Calculated properties

Calculations on Ag₃Au₂In₅Se₁₀ (P1, no. 1) with r2SCAN+rVV10 yield a cell volume of 542.0 Å³ and a number of atoms in the cell of 20.

Calculations on Y₂Pd₉In (P4/mmm, no. 123) with r2SCAN yield a cell volume (Z = 1) of 201.5 Å³.

With HISS, we obtain for ZrNbAlC (P-6m2, no. 187) a cell volume of 124.1 Å³ and a number of atoms in the cell of 8.

Calculations on NiAs-type VS with PET-OMat-S (machine-learned potential) yield a cell volume (4 atoms) of 53.38 Å³.

With r2SCAN+rVV10, we obtain for Pr₂Nd₂NCl₅ (C2/m, no. 12) a cell volume (20 atoms) of 499.4 Å³ and a volume per atom of 24.97 Å³.

With r2SCAN, we obtain for TaV₂In (P4/mmm, no. 123) a cell volume (Z = 1) of 68.52 Å³ and a volume per atom of 17.13 Å³.

With r2SCAN, we obtain for KLiNd₂Mo₄O₁₆ (C2/c, no. 15) a cell volume of 1333 Å³ and a number of formula units Z of 4.

With PBEsol, we obtain for MgZnSn₂O₆ (R3, no. 146) a cell volume (hexagonal axes) of 341.5 Å³ and a number of formula units Z of 3.

Calculations on Ca₂MgSbAs (Cmc2₁, no. 36) with r2SCAN yield a cell volume (20 atoms) of 543.2 Å³ and a volume per atom of 27.16 Å³.

With HSE06, we obtain for Ba2IrCu (R3m) a cell volume (hexagonal axes, Z = 3) of 428.4 Å³.

Calculations on TaNb₂AsO₁₀ (Pm, no. 6) with r2SCAN yield a cell volume of 186.1 Å³ and a number of atoms in the cell of 14.

Calculations on MgBe2H6 (C2/c) with r2SCAN+rVV10 yield a cell volume (Z = 4) of 307.8 Å³.

With r2SCAN, we obtain for LaBi (Fm-3m) a cell volume (8 atoms) of 295.7 Å³.

Calculations on 4H-SnS₂ with r2SCAN+rVV10 yield a cell volume (6 atoms) of 138.5 Å³ and a volume per atom of 23.08 Å³.

With HSE06, we obtain for HfZrRh₄ (F-43m, no. 216) a cell volume of 386.1 Å³ and a number of formula units Z of 4.

Calculations on SrReO₃ (P6₃mc, no. 186) with MACE-MPA-0 (machine-learned potential) (remark: doubtful: it relaxed to a cell whose proportions differ from the given one's by over 8%) yield a cell volume (Z = 2) of 143.9 Å³.

With r2SCANh, we obtain for Ra₂HgWO₆ (R-3, no. 148) a cell volume (hexagonal axes) of 464.4 Å³, a number of formula units Z of 3 and a volume per atom of 15.48 Å³.

With PBEsol, we obtain for BaCdAs₂O₇ (P-1, no. 2) a cell volume (22 atoms) of 322.7 Å³.

With PBEsol, we obtain for ZrSiC₂ (P3m1, no. 156) a cell volume of 157.9 Å³ and a number of formula units Z of 3.

With PET-MAD-S 1.6+D3(BJ) (machine-learned potential), we obtain for Al₄P₃As (I2₁2₁2₁, no. 24) a cell volume of 665.4 Å³ and a number of formula units Z of 4.

Calculations on Si₂GeO₆ (C2, no. 5) with PBEsol yield a cell volume of 234.5 Å³, a number of atoms in the cell of 18 and a volume per atom of 13.03 Å³.

Calculations on TaRuPt4 (F-43m) with HISS yield a cell volume (24 atoms) of 382.7 Å³.

Calculations on NaGeTaO₅ (C2/c, no. 15) with r2SCAN+rVV10 yield a cell volume of 404.5 Å³ and a number of atoms in the cell of 32.

With PBEsol, we obtain for B2CS (I-42d) a cell volume (16 atoms) of 139.2 Å³.

With MACE-MPA-0 (machine-learned potential), we obtain for AgAu2AsS4 (Pmn21) a cell volume of 388.4 Å³ and a number of formula units Z of 2.

With PBEsol, we obtain for BaLu₂As₂ (I4/mmm, no. 139) a cell volume of 276.8 Å³, a number of atoms in the cell of 10 and a volume per atom of 27.68 Å³.

Calculations on GeSbSe (C2/m) with r2SCAN+D4 yield a cell volume of 343.6 Å³ and a number of formula units Z of 4.

With PET-MAD-S 1.6 (machine-learned potential), we obtain for ZnAl (Cm, no. 8) a cell volume (Z = 6) of 183.6 Å³.

Calculations on Mn3F8 (P2) with r2SCAN+U yield a cell volume of 143.4 Å³ and a number of formula units Z of 1.

Calculations on SnV₂O₇ (Pa-3, no. 205) with r2SCAN+U+rVV10 yield a cell volume (Z = 4) of 666.0 Å³.

Calculations on rock-salt YTe (Fm-3m) with r2SCAN yield a cell volume (Z = 4) of 233.9 Å³.

Calculations on Fr₅PuO₆ (C2/m, no. 12) with r2SCAN+U yield a cell volume of 602.6 Å³, a number of formula units Z of 2 and a volume per atom of 25.11 Å³.